crystal; symmetry; case; theory; remark; result
Zr₂Ag; I4/mmm; -; r2SCAN; -; "electric field gradient V_zz at Zr 0.36 ×10²¹ V/m²; asymmetry parameter of the electric field gradient at Zr 0.00; magnitude of e²qQ/h at the Zr site 1.52 MHz; maximum zirconium nuclear quadrupole resonance (NQR) frequency 0.455 MHz; electric field gradient V_zz at Ag -5.89 ×10²¹ V/m²; asymmetry parameter of the electric field gradient at Ag 0.00"
CoNiAs; Pnma; -; r2SCAN; -; "plasma frequency 1.68 eV; root-mean-square Fermi velocity 2.08 ×10⁵ m/s; ρ·λ 40.2 ×10⁻¹⁶ Ω m²; ω_p,min 1.51 eV; largest principal plasma frequency 1.82 eV; ρλ product along the best axis 32.4 ×10⁻¹⁶ Ω m²"
TaMnPt₂; P4/mmm; neutral Pt-on-Mn antisite defect, calculated in a cell of 32 atoms; r2SCAN+rVV10; -; "density of states within about 0.4 eV of the Fermi energy 0.410 states/eV per atom; spin polarization near the Fermi level -43.02 %; total magnetization of the cell 12.88 Bohr magnetons; maximum local spin moment 3.140 Bohr magnetons"
Ag₂HgSiSe₂S₂; C2; conduction-band electrons; r2SCAN + SOC; The undoped crystal's own electrons and holes change the coefficient by 10 μV/K or more up to 10¹⁸ per cm³ at 900 K, and the second set's often at heavier doping and lower temperature too. Those values hang on the gap, and on giving electrons and holes the same relaxation time. r2SCAN usually makes a gap too narrow. HSE06 gives these bands a gap of 1.25 eV; "peak τ-scaled power factor σS²/τ at 300 K 2.7 ×10¹⁰ W/(m K² s); peak τ-scaled power factor σS²/τ at 600 K 11 ×10¹⁰ W/(m K² s); peak τ-scaled power factor σS²/τ at 900 K 22 ×10¹⁰ W/(m K² s)"